cubic V6PdAl [#200]
functional: r2SCAN
DOS at E_F: 1.02 per eV per atom

tetragonal Ti4MnIr5 [#123]
functional: r2SCAN
DOS at E_F: 0.74 per eV per atom

rhombohedral CaCo [#166]
functional: r2SCAN+rVV10
DOS at E_F: 0.50 per eV per atom

rhombohedral La6RuRh2Ir [#146]
functional: r2SCAN
DOS at E_F: 0.49 per eV per atom

HfZrTa2Sn2 [I4mm]
functional: r2SCAN
DOS at E_F: 0.44 per eV per atom

orthorhombic Y2Te [#62]
functional: r2SCAN+rVV10
DOS at E_F: 0.66 per eV per atom

CeAuGe [P63/mmc]
functional: r2SCAN
DOS at E_F: 0.20 per eV per atom

trigonal strontium subnitride [#164]
functional: r2SCAN+rVV10
DOS at E_F: 0.28 per eV per atom